DFT results

Formula; Space group; Theory; Result
ZrNbV4; F-43m; DFT-HSE06; unit cell volume (Z = 4) 370.8 Å³
InV2O5; Cmcm; DFT-r2SCAN; "unit cell volume 386.2 Å³; number of atoms in the cell 32; volume per atom 12.07 Å³"
NaAlSe2; I4/mcm; DFT-r2SCAN; "unit cell volume 369.8 Å³; number of atoms in the cell 16; volume per atom 23.11 Å³"
Cu2HfSe3; C2/m; DFT-r2SCAN; unit cell volume (24 atoms) 501.6 Å³
Na2CdO2; Cc; r²SCAN+U; "unit cell volume (Z = 4) 295.2 Å³; volume per atom 14.76 Å³"
YBiV2O8; I-4m2; DFT-r2SCAN; "unit cell volume (Z = 2) 331.5 Å³; volume per atom 13.81 Å³"
Ni3SnN; Pm-3m; DFT-PBEsol; unit cell volume (Z = 1) 57.01 Å³
CrS; P63/mmc; DFT-r2SCAN; unit cell volume (4 atoms) 63.84 Å³